Simulation summary

trigonal Ga₂AlP₃ (P3m1, No. 156)
functional: r²SCAN+D3(BJ)
conventional cell volume: 241.1 Å³
number of formula units Z: 2

Ta5Mn4Rh (P4/mmm)
functional: hybrid DFT (HSE06)
unit cell volume: 144.7 Å³
number of formula units Z: 1

monoclinic Hg₂Ge₂P₃As (C2, No. 5)
functional: mBEEF
cell volume: 365.1 Å³
number of formula units Z: 2

orthorhombic TaNb₂Mo₃ (Cmmm, No. 65)
functional: r²SCAN+D3(BJ)+SOC
unit cell volume: 197.1 Å³
number of formula units Z: 2